When Al3NiGe3 (P-3m1, trigonal) is calculated with r²SCAN, the unit cell volume (28 atoms) is 534.0 Å³.
When GaInSc2N4 (Pmm2, orthorhombic) is calculated with r²SCAN, the volume of the conventional unit cell is 90.56 Å³, the number of atoms in the cell is 8 and the volume per atom is 11.32 Å³.
We ran GGA-PBE on wolfram (W) and found that its cell volume V is 32.31 Å³, its number of atoms in the cell is 2 and its volume per atom is 16.15 Å³.
When Ge2ZrTiO6 (P4mm, tetragonal) is calculated with SevenNet-l3i5 (machine-learned potential), the cell volume V is 142.2 Å³ and the number of atoms in the cell is 10.
We ran GGA-PBEsol on Cs3Cl2Br (P-6m2, hexagonal) and found that its volume of the conventional unit cell is 255.2 Å³ and its number of atoms in the cell is 6.
We ran MACE-MPA-0 (machine-learned potential) on Dy2CuGa (P4/mmm) (remark: not the ground state) and found that its unit cell volume is 87.55 Å³ and its number of atoms in the cell is 4.
When chalcopyrite zinc germanium diarsenide (I-42d, tetragonal) is calculated with DFT-LDA, the volume of the conventional unit cell is 347.3 Å³ and the number of atoms in the cell is 16.
We ran GGA-PBE on AlSc2InO6 (Cm, monoclinic) and found that its unit cell volume is 255.9 Å³ and its number of formula units Z is 2.
When C4H10 (P21/c) is calculated with r²SCAN+D3(BJ), the unit cell volume (Z = 2) is 210.4 Å³.
We ran r²SCAN on rhombohedral lanthanum oxide fluoride and found that its unit cell volume (hexagonal axes, 18 atoms) is 286.6 Å³.
When V2Na2O3S3 (R3m, rhombohedral) is calculated with GGA-PBEsol, the unit cell volume (hexagonal axes, Z = 3) is 434.8 Å³.
We ran r²SCAN+rVV10 on magnesium scandium sulfide (MgSc2S4) (R-3m, rhombohedral) and found that its cell volume V (hexagonal axes, Z = 3) is 496.6 Å³.
When Zn5HgCdO7 (R3m, rhombohedral) is calculated with HSE, the conventional cell volume (hexagonal axes, 42 atoms) is 553.3 Å³.
When L12 Ni3Mn (Pm-3m, cubic) is calculated with TM, the unit cell volume is 43.82 Å³ and the number of atoms in the cell is 4.
We ran r²SCAN on SnGa2Ag2 (P4/mbm, tetragonal) and found that its unit-cell volume is 195.8 Å³, its number of formula units Z is 2 and its volume per atom is 19.58 Å³.
When S2I2 (Aea2, orthorhombic) is calculated with r²SCAN, the unit-cell volume (16 atoms) is 663.2 Å³.